Simulation summary

Q: What does DFT-r2SCAN give for Ag2PdPt3S8 in P2/m?
A: The vibrational entropy (50 K) is 48 J/(mol K), the vibrational entropy (100 K) is 133 J/(mol K), the vibrational entropy (200 K) is 290 J/(mol K), the vibrational entropy (298 K) is 407 J/(mol K), the vibrational entropy (600 K) is 637 J/(mol K) and the vibrational entropy (1000 K) is 813 J/(mol K).

Task: estimate the DFT-r2SCAN result for SrAgIn6 in P4/mmm.
Answer: energy above hull 2 meV/atom, cohesive energy 2.66 eV/atom, states at Fermi level 0.26 per eV per atom, unenhanced Sommerfeld coefficient 4.80 mJ/(mol K²) and density 6.75 g/cm³

Q: What does PET-OMat, harmonic, at constant volume, on a structure that the potential relaxed and DFT didn't give for Cu2RuO5 in P2/m?
A: The harmonic heat capacity at 298 K by a learned potential is 156.8 J/(mol K).

Q: What does PBEsol+DMFT give for TiW3 in P2/m?
A: The electronic heat capacity coefficient γ is 10.004 mJ/(mol K²).

Task: estimate the DFT-r2SCAN result for Y3ScAs4 in P2/c.
Answer: energy above hull 19 meV/atom, cohesive energy 5.22 eV/atom, states at Fermi level 0.08 per eV per atom, unenhanced Sommerfeld coefficient 1.52 mJ/(mol K²) and density 5.36 g/cm³

Task: estimate the DFT-r2SCAN result for Ba2AgAu in Amm2.
Answer: energy above hull 6 meV/atom, cohesive energy 3.12 eV/atom, states at Fermi level 0.73 per eV per atom, unenhanced Sommerfeld coefficient 6.84 mJ/(mol K²), density 6.89 g/cm³ and formation energy with spin-orbit coupling -0.521 eV/atom

Q: What does DFT-r2SCAN give for SrRh5P2 in Immm?
A: The energy above hull is 0.0 meV/atom, the cohesive energy is 5.24 eV/atom, the states at Fermi level is 0.42 per eV per atom, the unenhanced Sommerfeld coefficient is 7.92 mJ/(mol K²) and the density is 8.74 g/cm³.

Q: What does DFT-r2SCAN give for Sr2PdCu3Sn4 in P-4m2?
A: The energy above hull is 31 meV/atom, the cohesive energy is 3.68 eV/atom, the states at Fermi level is 0.42 per eV per atom, the unenhanced Sommerfeld coefficient is 9.8 mJ/(mol K²), the density is 7.00 g/cm³ and the formation energy with spin-orbit coupling is -0.441 eV/atom.

Q: What does r²SCAN+rVV10 give for Y2NBr2Cl in C2/m?
A: The vibrational entropy (50 K) is 19.8 J/(mol K), the vibrational entropy (100 K) is 64.2 J/(mol K), the vibrational entropy (200 K) is 137.4 J/(mol K), the vibrational entropy (298 K) is 189.0 J/(mol K), the vibrational entropy (600 K) is 288.0 J/(mol K) and the vibrational entropy (1000 K) is 363.0 J/(mol K).

Q: What does PET-OMAD-S (machine-learned potential) give for Sc2InN3 in Immm?
A: The lowest optical phonon at the zone centre (negative if imaginary) is 143.2 cm⁻¹, the mean linear thermal expansion coefficient at 300 K is 9.252 10⁻⁶/K, the mean Grüneisen parameter at 300 K is 1.852, the heat capacity at constant pressure at 300 K is 121.08 J/(mol K) and the entropy at 298.15 K is 114.00 J/(mol K).

Q: What does DFT-r2SCAN give for Cu2GeSe3 in P31m?
A: The energy above hull is 94 meV/atom, the cohesive energy is 3.42 eV/atom, the states at Fermi level is 0.44 per eV per atom, the unenhanced Sommerfeld coefficient is 6.24 mJ/(mol K²) and the density is 5.54 g/cm³.
When Cu2GeSe3 (diamond type) is measured, the density is 5.65 g/cm³ (calculated from lattice constant).

Task: estimate the DFT-r2SCAN result for Rh2SiSb in Pmc21.
Answer: energy above hull 96 meV/atom, cohesive energy 5.15 eV/atom, states at Fermi level 0.15 per eV per atom, unenhanced Sommerfeld coefficient 1.44 mJ/(mol K²), density 8.94 g/cm³ and formation energy with spin-orbit coupling -0.623 eV/atom